Computed values

HSE06 predicts that K4Br3Cl (space group Pm-3m) (remark: doubtful: it includes the strain energy of another functional's geometry) has a KCl–KBr mixing energy (Fm-3m endmembers as reference) of 6.622 meV per atom.

r2SCAN predicts that HfAs2O7 (space group R-3) has a volume per atom of 17.0 Å³/atom.

r2SCAN predicts that CaGaO2Cl (space group C2/m, #12) has a density ρ of 3.68 g/cm^3, a decomposition energy (negative if stable) of -15 meV per atom and a cohesive energy (E_coh) of 4.94 eV atom⁻¹.

DD-RSH-CAM with spin-orbit coupling predicts that CsLiHg2Br6 (space group P1, #1) has a calculated band gap of 4.57 eV.

GLLB-SC gives MgCN2 (space group R-3m) an electron effective mass of 1.12 m_e.

PBEsol predicts that D022 NbAl3 (remark: doubtful) has a resistivity ρ at 300 K of 21.2 micro-ohm cm.

PBE predicts that Cd2ZnS3 (space group I-4m2, #119) has a minimum optical phonon frequency ω_min at the Γ point (imaginary modes negative) of 50.77 cm⁻¹.

r2SCAN+U predicts that Cr2VO6 (space group Pna21) has an energy of the lowest non-ferromagnetic order relative to the ferromagnetic state of 24 meV per magnetic atom.

r2SCAN+rVV10 predicts that Tl2MgZrSe4 (space group I-42m, #121) has a volume per atom of 27.8 Å³/atom.

r2SCAN+U predicts that InCrO3 (space group Pnma, #62) has a volume per atom of 10.5 Å³/atom.

PBE predicts that anti-NiAs-type NbN (-1% biaxial strain parallel to (0001)) has a minimum optical phonon frequency ω_min at the Γ point (imaginary modes negative) of 176.1 cm⁻¹.

r2SCAN+rVV10 predicts that NbMnSb2 (space group P-3m1) has an E_form of -0.21 eV atom⁻¹.

r2SCAN predicts that Rh2VSn (space group Fm-3m, #225) has a density ρ of 10.11 g/cm^3, a decomposition energy (negative if stable) of 48 meV per atom, a cohesive energy (E_coh) of 5.14 eV atom⁻¹ and a N(EF) of 0.40 per eV per atom.

vdW-DF-C09 gives zinc-blende InP (space group F-43m, #216) (+1.5% biaxial strain parallel to (001)) an electron effective mass of 0.03 m_e. Experimentally, unstrained InP (zincblende, F-43m) has an electron mass of 0.077 m_e (300 K).

PBEsol gives CsK3Cl4 (space group Pm-3m, #221) a shear sound speed (polycrystalline) of 1.892 km s⁻¹ and an elastic-constant Debye temperature TD of 194.0 K.

r2SCAN+U gives Na4Cr3F12 (space group P42/n, #86) a density ρ of 3.30 g/cm^3 and a decomposition energy (negative if stable) of 53 meV per atom.

r2SCAN gives YB3C3 (space group Cmme, #67) a magnetic moment of 0.00 μ_B/atom.

PBEsol gives TiAgGa2 (space group P-6m2, #187) a volume per atom of 16.0 Å³/atom.

PET-OMAD-S (machine-learned potential) gives InGa2AlAs4 (space group Pm, #6) a volume per atom of 24.1 Å³/atom.

HSE06 predicts that Pb2ZnF6 (space group I4/mmm, #139) has a calculated Eg^dir of 6.20 eV.

PBEsol gives wurtzite ZnO (+2% biaxial strain parallel to (0001)) an elastic stiffness coefficient c13 of 101.4 GPa, an elastic stiffness coefficient c33 of 178.1 GPa, an elastic stiffness coefficient c44 of 39.12 GPa, an elastic strain energy of 5.281 meV per atom, a mean in-plane stress σ∥ (positive = tensile) of 4.123 GPa and a VRH Poisson's ratio of 0.362. When unstrained ZnO (P63mc) is measured, the C33 is 210.9 GPa (single crystal). When unstrained ZnO (hexagonal, P63mc) is measured, the C13 is 101.3 GPa (single crystal, 293 K, ultrasonic). When unstrained ZnO (wurtzite, P63mc) is measured, the Poisson's ratio is 0.357 (single crystal, 293 K, Hill average from single-crystal constants, ultrasonic pulse). When unstrained ZnO (zincite, P63mc) is measured, the C44 is 44.1 GPa (single crystal, 298 K).

a study of an altermagnet's splitting in HSE06 (with r2SCAN+U+rVV10's k-mesh correction) gives MnBrCl (space group Pmn21, #31) (remark: from a coarse k-mesh) an average altermagnetic spin splitting (HSE06) of 0.070 eV.

r2SCAN+rVV10 predicts that TbBiTe3 (space group C2/m, #12) has an E_form of -0.91 eV atom⁻¹.

HSE06 with charged-cell correction predicts that WSe2 grown at 800 °C (anion share 0.3) with Nb at a doping level of 10^20.56 cm⁻³ has an EA − EV of 0.139 eV.

PBE gives B1 PbTe a longitudinal sound velocity vl (polycrystalline) of 3.004 km s⁻¹, a shear sound speed (polycrystalline) of 1.756 km s⁻¹ and an elastic-constant Debye temperature TD of 176.9 K. Experimentally, it has a longitudinal speed of sound of 2900 m/s (NaCl type), a transverse speed of sound of 1610 m/s (rock-salt, ultrasonic) and a Debye temperature of 128 K.

PBE+D3(BJ) predicts that a free-standing 2D crystal of tetradymite-type Sb2SeTe2 (thickness of 2 layers) has a cleavage energy Ecl of 0.46 J m-2.

DD-r2SCANH with spin-orbit coupling predicts that KCuThTeS2 (space group Cmcm, #63) has a calculated band gap of 2.64 eV.

PET-OMAD-S (machine-learned potential) predicts that CaMgGe (space group F-43m, #216) has a volume per atom of 25.3 Å³/atom.

r2SCAN+U gives Cs2MnO3 (space group I212121, #24) an E_form of -1.66 eV atom⁻¹.

PBE gives BaPt4B4 (space group I4/m, #87) a magnetic moment of 0.00 μ_B/atom.

r2SCAN+D4 gives BiCl3 (space group P6322, #182) a density ρ of 4.51 g/cm^3 and a decomposition energy (negative if stable) of 9 meV per atom. Measurements on BiCl3 (Pna21) find a density of 4.75 g/cm³ (given as specific gravity).

HSE06 predicts that a (11-20)-cut slab of Ga2PSb (approximately 8 Å thick, {110} in cubic notation, with arsenic replacing the outermost antimony) has a calculated Eg^dir of 1.859 eV.